{"compound": "ZrNiAl", "space_group": "No. 189", "system": "(11-21) facet", "method": "r2SCAN", "r²SCAN ΔE_ads(F) [eV]": -2.481}